| compound | space group | theory | result |
|---|---|---|---|
| half-Heusler lithium zinc phosphide | - | GGA-PBE | cell volume 189.9 Å³; number of formula units Z 4; volume per atom 15.83 Å³ |
| hexagonal InFeO3 | P6_3/mmc | r2SCAN+U | cell volume (10 atoms) 118.2 Å³ |
| IrZn16Ge8Si8As31 | P1 | r2SCANh | cell volume 1397 Å³; number of atoms in the cell 64; volume per atom 21.83 Å³ |
| lithium aluminum disulfide (LiAlS2) | P3m1 | r2SCAN meta-GGA | cell volume 79.30 Å³; number of atoms in the cell 4; volume per atom 19.82 Å³ |
| PdLi2C2 | P-3m1 | r2SCAN meta-GGA | cell volume 65.80 Å³; number of atoms in the cell 5; volume per atom 13.16 Å³ |
| AuSn2As3 | Cc | r2SCAN+rVV10 | cell volume (24 atoms) 651.6 Å³ |
| Sn2Y2Sr2S | I4/mmm | r2SCAN meta-GGA | cell volume 458.4 Å³; number of atoms in the cell 14 |
| MnCu4Se4 | I-42m | GGA-PBEsol | cell volume 336.0 Å³; number of formula units Z 2; volume per atom 18.67 Å³ |
| CoPS | Pca21 | r2SCAN meta-GGA | cell volume 157.5 Å³; number of formula units Z 4 |
| CdMgTeS | Pm | TM | cell volume (8 atoms) 225.0 Å³ |
| BeZnSn2As4 | I-42m | PET-MAD-S 1.6 (machine-learned potential) | cell volume 381.2 Å³; number of atoms in the cell 16; volume per atom 23.82 Å³ |
| YInAl10N12 | P-1 | GGA-PBE | cell volume (Z = 1) 227.4 Å³; volume per atom 9.474 Å³ |
| PbGe3Si14C2 | Pm | N12 | cell volume (Z = 1) 374.0 Å³ |
| CuScTe2 | R-3m | r2SCAN+rVV10 | cell volume (hexagonal axes) 287.0 Å³; number of atoms in the cell 12 |
| ScZrPt2GeAs | P21/m | r2SCAN+D4 | cell volume 203.6 Å³; number of atoms in the cell 12 |
| BeHgZn2Te4 | P-4m2 | GGA-PBEsol | cell volume (8 atoms) 223.0 Å³ |
| AlCuNiZr | P-3m1 | r2SCAN meta-GGA | cell volume 119.1 Å³; number of atoms in the cell 8; volume per atom 14.88 Å³ |
| SnPb2Na | P4/mmm | GGA-PBE | cell volume (Z = 1) 116.9 Å³ |
| LaTlSe2 | R-3m | SevenNet-l3i5 (machine-learned potential) | cell volume (hexagonal axes, 12 atoms) 393.1 Å³; volume per atom 32.76 Å³ |
| VZrC2 | R-3m | GGA-PBE | cell volume (hexagonal axes, 12 atoms) 131.3 Å³ |
| NiCo7 | P-6m2 | MACE-MPA-0 (machine-learned potential) | cell volume (Z = 1) 87.06 Å³; volume per atom 10.88 Å³ |
| InAlAsSb | R3m | PET-OMAD-S (machine-learned potential) | cell volume (hexagonal axes) 343.0 Å³; number of formula units Z 3 |
| TiTa2V3C6 | P4mm | GGA-PBEsol | cell volume 117.4 Å³; number of atoms in the cell 12; volume per atom 9.780 Å³ |
| Co2Na9O7 | Pca2_1 | r2SCAN+U | cell volume (72 atoms) 942.5 Å³ |